Calculated properties

Na4GaCl5 (C2/m); PET-MAD-S 1.6 (machine-learned potential); unit cell volume (20 atoms) 463.9 Å³; volume per atom 23.20 Å³
Zr2I5Br (Amm2); HSE06+D3(BJ); conventional cell volume 557.7 Å³; number of atoms in the cell 16
ReSeTe (P-3m1); PBE+D3(BJ); unit-cell volume (6 atoms) 128.2 Å³
tetragonal rutile vanadium dioxide; DFT-LDA; volume of the conventional unit cell (Z = 2) 55.97 Å³; volume per atom 9.329 Å³
β-cristobalite silicon dioxide (I-42d); rigid-ion Morse (force field) (remark: doubtful); unit cell volume (12 atoms) 204.1 Å³; volume per atom 17.01 Å³
vacancy-ordered double perovskite cesium hexachlorotellurate; PET-MAD-S 1.6+D3(BJ) (machine-learned potential); volume of the unit cell 1127 Å³; number of atoms in the cell 36; volume per atom 31.30 Å³
L12-ordered Pt3Cu; GGA-PBEsol; cell volume (Z = 1) 56.73 Å³
K2HgTe2 (I4/mmm); GGA-PBEsol; cell volume V (10 atoms) 447.7 Å³; volume per atom 44.77 Å³
Ag3P11 (Cm); r²SCAN; unit cell volume 572.1 Å³; number of formula units Z 2
Sc3AlN4 (Cmmm); r²SCAN; conventional cell volume (16 atoms) 170.4 Å³; volume per atom 10.65 Å³
SrRhBi2 (Cmcm); r2SCAN+rVV10; unit cell volume (16 atoms) 452.2 Å³
Au7Hg (I4/mmm); revTPSS; cell volume 277.9 Å³; number of formula units Z 2
Ta6C5 (C2/m); GGA-PBEsol; conventional cell volume (22 atoms) 259.5 Å³
K8HBr3Cl4 (R-3m); r2SCAN+rVV10; volume of the conventional unit cell (hexagonal axes) 1513 Å³; number of atoms in the cell 48
Ga7P5As2 (R3m); PET-MAD-S 1.6 (machine-learned potential); volume of the unit cell (hexagonal axes, Z = 3) 878.8 Å³
SrYbBe4N4 (I422); HSE; unit cell volume (20 atoms) 224.6 Å³
MnFeCoGe (F-43m); optB88-vdW; volume of the conventional unit cell (Z = 4) 184.6 Å³; volume per atom 11.54 Å³
Cs2BaPbBr6 (P4/mmm); PBE+D3; unit-cell volume 459.5 Å³; number of formula units Z 1; volume per atom 45.95 Å³
TiNb4N5 (C2/m); PET-OMat-S (machine-learned potential); cell volume (20 atoms) 215.8 Å³
HgZn3S4 (Pmn21); r²SCAN; unit cell volume 336.0 Å³; number of formula units Z 2
antimony sulfochloride (Pnma); r2SCAN+D3(BJ); conventional cell volume 301.9 Å³; number of formula units Z 4
elemental silver (Fm-3m); PET-OMat-S (machine-learned potential); cell volume V 71.46 Å³; number of atoms in the cell 4
strontium dicarbide (Pa-3); r²SCAN; unit cell volume (12 atoms) 234.6 Å³
LuRu (Pm-3m); rev-vdW-DF2; volume of the unit cell 36.27 Å³; number of formula units Z 1; volume per atom 18.13 Å³